First-principles data

PBEsol predicts that La2ZnZrO6 [Fm-3m] has a volume of the conventional unit cell of 521.6 Å³ and a number of formula units Z of 4.

r2SCAN gives PdTe2 [P63mc] a volume of the conventional unit cell (6 atoms) of 158.5 Å³.

HSE12 gives intermetallic Cu3Sn4 [C2/m] a volume of the conventional unit cell of 279.0 Å³ and a number of atoms in the cell of 14.

optB88-vdW predicts that intermetallic Hf2Ru [P-3m1] has a cell volume (Z = 2) of 109.9 Å³ and a volume per atom of 18.32 Å³.